## InAl2P3 (space group Immm)
DFT (PBEsol) results
volume of the conventional unit cell: 209.4 Å³
number of formula units Z: 2

## TiFe3Al2 (space group P4/mmm)
DFT (PBEsol) results
volume of the conventional unit cell: 71.05 Å³
number of formula units Z: 1
volume per atom: 11.84 Å³

## Nb3V2Ge (space group Cmmm)
DFT (PBEsol) results
unit-cell volume: 186.0 Å³
number of formula units Z: 2

## γ-GaSe (space group R3m)
r2SCAN meta-GGA results
unit-cell volume (hexagonal axes, 12 atoms): 308.4 Å³
volume per atom: 25.70 Å³

## Pd2RhAl3 (space group P-3m1)
DFT-LDA results
cell volume: 80.81 Å³
number of atoms in the cell: 6

## CuGa2S3Br (space group Cm)
PBEsol+U results
volume of the unit cell: 295.7 Å³
number of atoms in the cell: 14

## Ca2ThO3 (space group P6_3/mmc)
r2SCAN meta-GGA results
conventional cell volume (Z = 2): 180.6 Å³

## V4Rh4Ga2BiSb (space group I-4)
HSE06 hybrid DFT results
unit cell volume (Z = 2): 411.9 Å³
volume per atom: 17.16 Å³

## AgAlTe2 (space group P3m1)
DFT (PBEsol) results
conventional cell volume: 104.5 Å³
number of atoms in the cell: 4
volume per atom: 26.12 Å³

## Ni6GaSi2 (space group P-62m)
DFT (PBEsol) results
unit cell volume (Z = 1): 98.16 Å³
volume per atom: 10.91 Å³

## rock-salt ScN (space group Fm-3m)
RPBE results
unit cell volume: 93.57 Å³
number of formula units Z: 4

## Ge (space group P-62m)
r2SCAN meta-GGA results
unit cell volume (9 atoms): 169.7 Å³

## Fe2CoPd2Ni3 (space group C2/m)
EAM (force field) results
conventional cell volume: 197.3 Å³
number of atoms in the cell: 16
volume per atom: 12.33 Å³

## C2H4Se2 (space group Pna2_1)
rVV10 results
unit cell volume (32 atoms): 478.5 Å³
volume per atom: 14.95 Å³

## TiNi5Sb (space group P4/mmm)
SG4 results
volume of the conventional unit cell (Z = 1): 91.68 Å³

## Ru2TeO6 (space group P4_2/mnm)
r2SCAN meta-GGA results
cell volume V (18 atoms): 202.1 Å³

## CsErCdTe3 (space group Cmcm)
r2SCAN+rVV10 results
volume of the conventional unit cell: 874.6 Å³
number of atoms in the cell: 24

## InGa5As6 (space group R3)
SevenNet-0 (machine-learned potential) results
unit cell volume (hexagonal axes, Z = 3): 889.5 Å³
volume per atom: 24.71 Å³

## VMn2Co3As3 (space group Pmmn)
r2SCAN meta-GGA results
volume of the unit cell: 245.3 Å³
number of atoms in the cell: 18

## In3Y4BN8 (space group P3m1)
HSE06 hybrid DFT results
volume of the unit cell: 252.4 Å³
number of atoms in the cell: 16
volume per atom: 15.78 Å³

## WMo2S3Se3 (space group Cm)
PET-OMat-S+D3(BJ) (machine-learned potential) results
cell volume V: 336.4 Å³
number of atoms in the cell: 18

## Cu2ZrAs2 (space group P-3m1)
r2SCAN meta-GGA results
conventional cell volume (Z = 1): 85.62 Å³

## TeAsBr (space group C2/m)
r2SCAN+D3(BJ) results
unit cell volume (Z = 4): 343.1 Å³
volume per atom: 28.59 Å³

## Ge3Pb3C2 (space group Cm)
HSE03+SOC results
unit cell volume (16 atoms): 349.0 Å³